Computed values

Formula & Symmetry & Theory & Result \\
\hline
YbPdCu4 & F-43m & r2SCAN & rigidity modulus 52.6 GPa; elastic modulus (E) 138 GPa; Poisson's ratio (μ) 0.32; mass per unit volume 10.4 g/cm^3; B 125 GPa; universal anisotropy 0.03 \\
AlNi$_{5}$Fe$_{2}$ & I4/mmm & r2SCAN & rigidity modulus 89.9 GPa; elastic modulus (E) 233 GPa; Poisson's ratio (μ) 0.30; mass per unit volume 8.09 g/cm^3; B 193 GPa; universal anisotropy 1.2 \\
CaSeF$_{6}$ & R-3 & r2SCAN & rigidity modulus 14.4 GPa; elastic modulus (E) 30.5 GPa; Poisson's ratio (μ) 0.06; mass per unit volume 3.13 g/cm^3; B 8.3 GPa; universal anisotropy 7.4 \\
RaB$_{6}$ & Pm-3m & r2SCAN & rigidity modulus 141 GPa; elastic modulus (E) 320 GPa \\
Ni$_{4}$BaO$_{8}$ & R-3m & r²SCAN+U & rigidity modulus 45.6 GPa; elastic modulus (E) 118 GPa; Poisson's ratio (μ) 0.30; mass per unit volume 4.68 g/cm^3; B 93.9 GPa; universal anisotropy 3.5 \\
La8GeAs3Te4 & R-3m & r²SCAN+rVV10 & rigidity modulus 36.3 GPa; elastic modulus (E) 91.7 GPa; Poisson's ratio (μ) 0.26; mass per unit volume 6.28 g/cm^3; B 64.3 GPa; universal anisotropy 1.6 \\
MoCs$_{2}$O$_{2}$S$_{2}$ & C2/c & r²SCAN+rVV10 & rigidity modulus 8.0 GPa; elastic modulus (E) 21.0 GPa; Poisson's ratio (μ) 0.32; mass per unit volume 3.95 g/cm^3; B 17.6 GPa; universal anisotropy 1.5 \\
GaY$_{3}$S & Cmcm & r²SCAN+rVV10 & rigidity modulus 38.5 GPa; elastic modulus (E) 98.1 GPa; Poisson's ratio (μ) 0.28; mass per unit volume 4.93 g/cm^3; B 72.6 GPa; universal anisotropy 0.67 \\
Al$_{8}$Cu$_{4}$Th & I4/mmm & r2SCAN & rigidity modulus 61.8 GPa; elastic modulus (E) 157 GPa; Poisson's ratio (μ) 0.27; mass per unit volume 5.81 g/cm^3; B 115 GPa; universal anisotropy 0.03 \\
Cu$_{2}$CaS$_{2}$ & I4$_{1}$/amd & r2SCAN & rigidity modulus 20.9 GPa; elastic modulus (E) 55.2 GPa; Poisson's ratio (μ) 0.32; mass per unit volume 3.90 g/cm^3; B 47.3 GPa; universal anisotropy 0.75 \\
Ac4CdP4Te & P3m1 & r2SCAN & rigidity modulus 25 GPa; elastic modulus (E) 67 GPa \\
Ir$_{5}$La & P6/mmm & r2SCAN & rigidity modulus 85.6 GPa; elastic modulus (E) 230 GPa; Poisson's ratio (μ) 0.34; mass per unit volume 17.1 g/cm^3; B 237 GPa; universal anisotropy 0.52 \\
AuPt$_{2}$Sc$_{4}$ & R-3m & r2SCAN & rigidity modulus 27.4 GPa; elastic modulus (E) 75.9 GPa; Poisson's ratio (μ) 0.39; mass per unit volume 9.10 g/cm^3; B 113 GPa; universal anisotropy 1.6 \\
CuErSrS$_{3}$ & Cmcm & r2SCAN & rigidity modulus 19.1 GPa; elastic modulus (E) 51.9 GPa; Poisson's ratio (μ) 0.36; mass per unit volume 5.36 g/cm^3; B 61.6 GPa; universal anisotropy 55 \\
Cu$_{2}$YbLiP$_{2}$ & P-3m1 & r2SCAN & rigidity modulus 58.4 GPa; elastic modulus (E) 145 GPa; Poisson's ratio (μ) 0.24; mass per unit volume 6.92 g/cm^3; B 89.0 GPa; universal anisotropy 1.1 \\
C15 Ni$_{2}$Ca & Fd-3m & r2SCAN & rigidity modulus 44.4 GPa; elastic modulus (E) 116 GPa; Poisson's ratio (μ) 0.31; mass per unit volume 5.80 g/cm^3; B 100 GPa; universal anisotropy 0.16 \\